Calculated properties

| formula | space group | theory | result |
|---|---|---|---|
| Cs2SiSe4 | C2/m | r2SCAN+rVV10 | cell volume V 980.0 Å³; number of formula units Z 4 |
| metallic silver (Ag) | - | LDA | unit-cell volume 65.23 Å³; number of atoms in the cell 4 |
| Sb4SeS3I4 | Pm | PBE+D3(BJ) | conventional cell volume 351.7 Å³; number of formula units Z 1 |
| β-strontium carbodiimide | - | PBEsol | volume of the unit cell (hexagonal axes) 202.2 Å³; number of formula units Z 3 |